According to r²SCAN+rVV10, tetragonal TlGaF4 in I4/mcm, tetragonal has a total magnetic moment of 0.00 μB/formula unit.
According to DFT (r2SCAN), C15 UOs2 has a total magnetic moment of 2.02 μB/formula unit.
At the DFT (r2SCAN) level, orthorhombic Sr2Pd2Al in Fdd2, orthorhombic shows a total magnetic moment of 0.00 μB/formula unit.
According to r²SCAN+U, Ba2NiRhO6 in R-3m has a total magnetic moment of 2.0 μB/formula unit.
At the r²SCAN+rVV10 level, orthorhombic MnFe3PtPd in Pmm2, orthorhombic (remark: another spin order may be lower) shows a total magnetic moment of 13.65 μB/formula unit.
At the SCAN level, tetragonal KAuMnS2 in I-4m2, tetragonal (remark: not the ground state) shows a total magnetic moment of 5.0 μB/formula unit.
According to rev-vdW-DF2, tetragonal YBiTe in P4/nmm, tetragonal has a total magnetic moment of 0.00 μB/formula unit.
According to WC, tetragonal U2Ir2Ga in P4/mbm, tetragonal (remark: another spin order may be lower) has a total magnetic moment of 0.99 μB/formula unit.